Computed values

r²SCAN shifted to the HSE06 gap run on ZnPuO4 (Pnc2, no. 30) finished: refractive index at 589 nm (along a) = 2.44, refractive index at 589 nm (along b) = 2.51, refractive index at 589 nm (along c) = 2.54
r²SCAN shifted to the HSE06 gap + spin-orbit coupling run on Tl2AtBr (R-3m, no. 166) finished: refractive index at 589 nm (across c) = 3.15, refractive index at 589 nm (along c) = 3.04
r²SCAN+rVV10 shifted to the HSE06 gap run on Cs4MgCl6 (R-3c) finished: refractive index at 589 nm (across c) = 1.64, refractive index at 589 nm (along c) = 1.65
r²SCAN+U shifted to the HSE06 gap run on BaCr2PaO8 (P-1) finished: refractive index at 589 nm (at 46° from a) = 2.12, refractive index at 589 nm (at 39° from c) = 2.14, refractive index at 589 nm (at 55° from b) = 2.39